{"compound": "HfNb2C2", "space_group": "#71", "system": "Be in an interstitial position (Be_i)", "method": "r2SCAN meta-GGA", "binding energy (BE) of one additional Be atom [eV]": -0.90, "volume change on inserting one Be atom [Å3]": 4.3, "ΔM_tot of the cell on adding one Be atom [μ_B]": 0.00}